Simulation summary

Formula & Space group & Case & Method & Remark & Result \\
\hline
Rb2KYF6 & P21/c & electrons & HSE06 + spin-orbit coupling & - & thermopower at 300 K for a doping level of 1e+18 cm⁻³ -413 μV/K; thermopower at 300 K for a doping level of 1e+19 cm⁻³ -222 μV/K; thermopower at 300 K for a doping level of 1e+20 cm⁻³ -73 μV/K \\
Li2O2 & Immm & - & r2SCAN meta-GGA & - & mean Bader effective charge Q$_{B}$ of Li 0.90 e; mean Bader effective charge Q$_{B}$ of O -0.90 e \\
Zr$_{8}$Si & #139 & - & r2SCAN meta-GGA & - & average formation energy E$_{f}$ for a vacancy set 2.00 eV \\
Ni$_{6}$TaSi & #123 & - & PET-OMat-S (machine-learned potential) & - & c$_{44}$ 121.0 GPa; Poisson's ratio (Voigt–Reuss–Hill average) 0.316; polycrystalline longitudinal elastic wave velocity v$_{l}$ 5.818 km s⁻¹; transverse wave speed c$_{T}$ in a polycrystalline solid 3.016 km s⁻¹; Debye temperature (elastic) 444.8 K \\
Na$_{2}$UO$_{5}$B & #63 & - & r²SCAN+U & - & vib. free energy (50 K) 72 meV atom⁻¹; vib. free energy (100 K) 69 meV atom⁻¹; vib. free energy (200 K) 57 meV atom⁻¹; vib. free energy (298 K) 37 meV atom⁻¹; vib. free energy (600 K) -60 meV atom⁻¹; vib. free energy (1000 K) -243 meV atom⁻¹ \\
Bi$_{2}$Cs$_{4}$O$_{5}$ & #8 & - & r²SCAN + spin-orbit coupling & - & energy separation of the spin-split valence bands 7 meV; spin-orbit-induced spin splitting in the conduction band 94 meV; conduction-band spin-splitting coefficient α 0.42 eV Å \\
a-W$_{25}$O$_{75}$ (at.%) & - & Cu$_\text{i}$ & HSE06 hybrid DFT & this method missed its lab check; a learned potential made the glass; only 3 of 6 sites gave a value & site-to-site standard deviation of the vertical transition level (+3 → +2) relative to the valence band maximum 0.12 eV \\
A15 AuNb$_{3}$(100) surface & - & terminated by a half layer of Nb over Nb$_{2}$Au & r2SCAN meta-GGA & - & isotropic part of the surface stress tensor (positive for tension) 2.5 N/m \\
Na$_{3}$K$_{2}$H$_{5}$ & #12 & - & r²SCAN shifted to the HSE06 gap & - & direct-transition absorption onset at α = 1 × 10⁴ cm⁻¹ 4.63 eV; calculated absorption onset energy minus bandgap 0.36 eV; direct-transition absorption onset at α = 10 × 10⁴ cm⁻¹ 5.09 eV; coefficient of direct absorption for 589 nm light 0.00 per μm; η$_{max}$ of an ideal 0.5 μm thick solar cell (direct transitions only) 0.0 % \\
GaBa$_{3}$S$_{4}$Br & #62 & - & r²SCAN+rVV10 & - & shear elastic modulus 22.4 GPa; Young's modulus 57.6 GPa; Poisson coefficient 0.29; density ρ 4.54 g cm⁻³; bulk modulus 44.3 GPa; elastic anisotropy (universal index) 0.21 \\
Cu2HgSiTe2S2 & C2 & interstitial H, in the growth that favours it most & r²SCAN with HSE06 band edges & - & defect formation energy at mid-gap 1.57 eV \\
Na2Ti3O7-type Ti$_{3}$Li$_{2}$O$_{7}$ & - & - & r2SCAN meta-GGA & - & bulk/shear modulus ratio 1.77; longitudinal speed of sound 7.25 km s⁻¹; shear-wave speed c$_{s}$ 4.11 km s⁻¹; Debye-averaged speed of sound 4.57 km s⁻¹; T$_{Debye}$ 615 K; lower limit of lattice thermal conductivity 1.8 W m⁻¹ K⁻¹ \\
hexagonal Ru$_{7}$B$_{3}$ (0001)/orthorhombic Y$_{4}$C$_{5}$ (010) & - & - & r²SCAN+rVV10 & - & work of separation 4.85 J/m^2; minimum interfacial distance 1.54 Å; work function of Ru$_{7}$B$_{3}$ minus that of Y$_{4}$C$_{5}$ 2.10 eV \\
Bi$_{2}$Ca & #63 & - & r2SCAN meta-GGA & without LO-TO splitting & highest Γ-point phonon frequency 164 cm-1 \\
Sr$_{4}$P$_{2}$Se & #227 & - & r²SCAN+rVV10 & - & energy above the convex hull 95 meV atom⁻¹; cohesive energy per atom 4.01 eV/atom; density ρ 3.17 g cm⁻³ \\
Zr$_{2}$CaF$_{10}$ & #15 & - & r2SCAN meta-GGA & - & elastic stiffness C44 13.4 GPa; elastic stiffness C55 63.5 GPa; elastic stiffness C66 17.0 GPa; elastic stiffness C15 -6.7 GPa; elastic stiffness C25 15.2 GPa; elastic stiffness C35 -11.9 GPa \\
MoPt2Si3 & Pmc21 & - & r2SCAN meta-GGA & - & ε′(633 nm) 13; optical dielectric constant (imaginary part, 633 nm) 18 \\
Ru$_{4}$Mn$_{2}$N(0001) surface & #164 & - & r2SCAN meta-GGA & - & vacuum work function 5.68 eV \\
Al$_{3}$Zn$_{3}$Mg & #176 & - & r2SCAN meta-GGA & - & lightness in the CIE L*a*b* color space 95; a* (CIELAB colour) 0.00; CIE b* 0.00; chroma in the CIE L*a*b* colour space 0.00 \\
2H-CuYO$_{2}$ & #194 & C$_\text{O}$ & HSE06 hybrid DFT & - & (0/−1) thermodynamic transition level above the valence band edge 2.14 eV; (0/−1) thermodynamic transition level below the conduction band edge 1.80 eV; (−1/−2) thermodynamic transition level above the valence band edge 2.93 eV; (−1/−2) thermodynamic transition level below the conduction band edge 1.02 eV \\
skutterudite RhSb$_{3}$ & - & - & HSEsol & - & calculated VBM–CBM gap 0.25 eV \\
Rh$_{6}$CaSiSb$_{3}$ & #187 & - & r2SCAN meta-GGA & - & lightness in the CIE L*a*b* color space 76; a* (CIELAB colour) 0.00; CIE b* -3; chroma in the CIE L*a*b* colour space 3 \\
In$_{2}$BaO$_{4}$ & #141 & - & HSE06 hybrid DFT & - & wavenumber of the lowest-lying optical phonon at the Brillouin zone centre (negative if imaginary) 102.9 cm-1 \\
Sn$_{4}$Lu$_{2}$O$_{7}$ & #4 & - & r2SCAN meta-GGA & - & calculated Kane parameter E$_{p}$ for the transition across the lowest direct bandgap 0.22 eV \\
GaIF & #2 & - & r²SCAN+rVV10 & - & energy above the convex hull 71 meV atom⁻¹; cohesive energy per atom 3.28 eV/atom; density ρ 4.31 g cm⁻³; E$_{form}$ (SOC) -1.480 eV/atom \\
ZrBaSe$_{3}$(101) surface & #62 & - & r²SCAN+rVV10 & - & specific surface energy 0.64 J/m^2 \\
MgZn2Ge3 & Cmmm & - & DFT (PBEsol) & - & density ρ 5.984 g cm⁻³; mean nearest-neighbor separation 2.793 Å; lattice parameter along the a axis 4.331 Å; unit-cell parameter b 12.29 Å; lattice parameter c 3.889 Å; ⟨d$_{NN}$⟩ (Ge site, 12-fold coordination) 2.906 Å \\
InTlK$_{2}$Cl$_{8}$ & #82 & at 2 GPa & r²SCAN+D3(BJ)-ATM & - & calculated lowest direct bandgap 3.066 eV \\
Hg2Sn17 & Fd-3m & - & r²SCAN+rVV10 & - & B$_{0}$ 41 GPa \\
Mo$_{4}$Y$_{2}$BaO$_{16}$ & #15 & - & HSE06 hybrid DFT & - & calculated VBM–CBM gap 4.75 eV \\
Ge$_{2}$TeSe & #26 & for T = 300 K & r²SCAN+rVV10 & - & wavenumber below which vibrational modes carry 50% of the heat current 59 cm-1; wavenumber below which vibrational modes carry 90% of the heat current 118 cm-1 \\
MoIr/4H-SiC (0001) interface & - & - & r2SCAN meta-GGA & - & interfacial energy σ 1.62 J/m^2 \\